rVV10 run on C6H18F2N2Pd (C2/m, no. 12) finished: volume of the unit cell = 450.5 Å³, number of atoms in the cell = 58
SevenNet-0 (machine-learned potential) run on CaBaHfZrO6 (Pm, no. 6) finished: volume of the unit cell = 145.9 Å³, number of formula units Z = 1
BEEF-vdW run on LaAgSb (P-6m2, no. 187) finished: volume of the unit cell (Z = 1) = 83.41 Å³
OFR2 run on OsSe2 (Pa-3) finished: volume of the unit cell (Z = 4) = 211.0 Å³, volume per atom = 17.58 Å³
r²SCAN run on RbRhS2 (R3m, no. 160) finished: volume of the unit cell (hexagonal axes, 12 atoms) = 254.2 Å³
WC run on MoVN (P3m1, no. 156) finished: volume of the unit cell (Z = 1) = 33.81 Å³
PET-OMat-S (machine-learned potential) run on RbTlBr4 (P21/c) finished: volume of the unit cell = 475.4 Å³, number of atoms in the cell = 12, volume per atom = 39.61 Å³
r²SCAN run on Zr5Ge3 (P63/mcm, no. 193) finished: volume of the unit cell = 317.8 Å³, number of atoms in the cell = 16
GGA-PBEsol run on stannite Cu2HgSiTe4 (I-42m, no. 121) finished: volume of the unit cell (16 atoms) = 438.0 Å³
r²SCAN run on Ta6Mo2Os (C2/m) finished: volume of the unit cell (18 atoms) = 303.8 Å³
PET-OMAD-S+D3(BJ) (machine-learned potential) run on Rb2ZnSnTe4 (I-42m) finished: volume of the unit cell (16 atoms) = 498.9 Å³, volume per atom = 31.18 Å³
PET-MAD-S 1.6 (machine-learned potential) run on Li7Mg (Im-3m, no. 229) finished: volume of the unit cell = 337.9 Å³, number of formula units Z = 2